First-principles data

Crystal; Space group; System; Functional; Remark; Result
Fd-3m Ge(100) on Amm2 BaTiO3(100); -; -; r2SCAN+rVV10; -; "work of separation 1.58 J/m²; shortest distance across 1.97 Å; interface dipole 0.371 eV"
BaGa2SiSe6; P1; -; r2SCAN+rVV10; without LO-TO splitting; highest zone-center phonon 436 cm-1
Bi₂CaSrZn; Cmc2₁, No. 36; -; r2SCAN+SOC; The undoped crystal's own electrons and holes change the coefficient by 10 μV/K or more up to 10¹⁹ per cm³ at 300 K, up to 10²⁰ at 600 K and up to 10²⁰ at 900 K, and the second set's often at heavier doping and lower temperature too. Those values, of which some even have their sign reversed, hang on the overlap, and on giving electrons and holes the same relaxation time. r2SCAN can close a real gap. HSE06 gives these bands no gap; "undoped conductivity over relaxation time (a, 300 K) 7.8 ×10¹⁸ per Ω m s; undoped conductivity over relaxation time (a, 600 K) 11 ×10¹⁸ per Ω m s; undoped conductivity over relaxation time (a, 900 K) 14 ×10¹⁸ per Ω m s; undoped conductivity over relaxation time (b, 300 K) 2.6 ×10¹⁸ per Ω m s; undoped conductivity over relaxation time (b, 600 K) 3.5 ×10¹⁸ per Ω m s; undoped conductivity over relaxation time (b, 900 K) 4.7 ×10¹⁸ per Ω m s"
BaGa₂Se₄; Cccm, No. 66; at 300 K; r2SCAN+rVV10; -; "frequency below which heat is carried (50%) 36 cm-1; frequency below which heat is carried (90%) 115 cm-1"
HfCo2Ir; P4/mmm; -; r2SCAN+SOC; -; orbital moments (spins along a, Co) 0.048 μB
Co₇H₄O₂₄P₆; P1̄, No. 2; -; r2SCAN+U; -; computed band gap 3.36 eV
MgGaAl; P-6m2; -; r2SCAN; -; "absorption of a small sphere in water (400 to 700 nm) 7.5 μm²/μm³; absorption of a small sphere in water (700 to 1350 nm) 1.6 μm²/μm³"
Ca₇O₂Sb₃; I4/mmm, No. 139; -; r2SCAN+rVV10; -; volume 23.9 Å³/atom